Calculated properties

| Compound | Space group | Functional | Remark | Magnetic moment per formula unit [μB] |
|---|---|---|---|---|
| Fe3Mo3Ge2 | R32, #155 | r²SCAN+rVV10 | another spin order may be lower | 7.02 |
| KNa2BO3 | Pmmn, #59 | GGA-PBE | - | 0.00 |